{"formula": "tetragonal CuBeBr3", "sg": "P4_2/mnm", "case": "Se substituting for Br (Se_Br)", "xc": "r2SCAN+rVV10", "width of the acceptor-related luminescence band at room temperature [eV]": 0.35, "Huang-Rhys factor of the defect": 8.3}
{"formula": "hexagonal InAlS3", "sg": "P6_3mc", "case": "P substituting for S (P_S)", "xc": "r2SCAN+rVV10", "width of the acceptor-related luminescence band at room temperature [eV]": 0.42, "Huang-Rhys factor of the defect": 15.4}